| formula | space group | functional | result |
|---|---|---|---|
| Sr2MgAg3Ge4 | P-4m2 | r²SCAN | conventional cell volume 220.9 Å³; number of atoms in the cell 10 |
| KWSbO6 | Ima2 | r²SCAN | conventional cell volume (Z = 4) 547.6 Å³ |
| ZrCr3Al2C2 | P3m1 | r²SCAN | conventional cell volume 98.81 Å³; number of formula units Z 1 |
| TaNi3 | P6_3/mmc | HSE | conventional cell volume (8 atoms) 95.47 Å³ |
| CrMoO3 | R-3 | r²SCAN+U | conventional cell volume (hexagonal axes) 324.3 Å³; number of formula units Z 6 |
| geikielite (MgTiO3) | R-3 | r²SCANh | conventional cell volume (hexagonal axes) 304.5 Å³; number of atoms in the cell 30 |
| α-KYbW2O8 | - | r²SCAN+D3 | conventional cell volume 612.5 Å³; number of atoms in the cell 48 |
| Li2BaY2ZrTe5 | P3m1 | r²SCAN | conventional cell volume (Z = 1) 320.2 Å³ |
| RaZr2F10 | C2/c | r²SCAN | conventional cell volume (Z = 4) 822.1 Å³ |
| HgZnS2 | R3m | GGA-PBEsol | conventional cell volume (hexagonal axes) 266.5 Å³; number of formula units Z 3 |
| V3W4N7 | P3m1 | PET-OMat-S (machine-learned potential) | conventional cell volume 135.4 Å³; number of formula units Z 1 |
| ZrTa3C4 | I4/mmm | DFT-LDA | conventional cell volume (16 atoms) 177.8 Å³ |
| YTaGa | P4/nmm | HSE | conventional cell volume (6 atoms) 131.2 Å³ |
| olivine Mg2SiO4 | - | BEEF-vdW | conventional cell volume (28 atoms) 302.1 Å³; volume per atom 10.79 Å³ |
| Cu2TiWO6 | R-3 | GGA-PBEsol | conventional cell volume (hexagonal axes) 310.8 Å³; number of formula units Z 3 |
| KIrS2 | P-3m1 | GGA-PBEsol | conventional cell volume 79.67 Å³; number of formula units Z 1 |
| MoRuSn4 | P4/nbm | r²SCAN | conventional cell volume (12 atoms) 243.0 Å³ |
| scheelite-type KTcO4 | - | r²SCAN+rVV10 | conventional cell volume (Z = 4) 389.3 Å³ |
| bct In | - | GGA-PBE | conventional cell volume 55.03 Å³; number of atoms in the cell 2; volume per atom 27.51 Å³ |
| ScZr3Ru4 | R-3m | r²SCAN | conventional cell volume (hexagonal axes) 409.7 Å³; number of atoms in the cell 24; volume per atom 17.07 Å³ |
| 36H-SiC | - | GFN1-xTB (tight binding) | conventional cell volume (72 atoms) 812.6 Å³ |
| Ta2Nb3As5 | R-3m | GGA-PBEsol | conventional cell volume (hexagonal axes) 531.5 Å³; number of formula units Z 3 |
| PtPd3Te8 | C2/m | r²SCAN+D3(BJ) | conventional cell volume (Z = 2) 585.9 Å³ |
| Hf2PTe2 | C2/m | BEEF-vdW | conventional cell volume 256.5 Å³; number of formula units Z 2 |
| HfZr2Co9 | R-3m | r²SCAN | conventional cell volume (hexagonal axes, 36 atoms) 477.7 Å³ |
| MoRh2B2 | P3_1 | r²SCAN | conventional cell volume 163.7 Å³; number of atoms in the cell 15 |
| TaTiO4 | Cmmm | SevenNet-l3i5 (machine-learned potential) | conventional cell volume (Z = 2) 137.6 Å³; volume per atom 11.47 Å³ |
| Zr2Ta2C3 | C2/m | GGA-PBEsol | conventional cell volume (Z = 2) 187.3 Å³; volume per atom 13.38 Å³ |
| In2BAs3 | Imm2 | PET-OMAD-S (machine-learned potential) | conventional cell volume 269.7 Å³; number of atoms in the cell 12 |
| PtGeNiSi3 | Pm | r²SCAN | conventional cell volume 181.4 Å³; number of formula units Z 2 |
| P2H4S | Cmcm | r²SCAN+D4 | conventional cell volume 428.4 Å³; number of formula units Z 4 |
| Y6InGaN8 | C2/m | PET-OMAD-S (machine-learned potential) | conventional cell volume (32 atoms) 429.8 Å³ |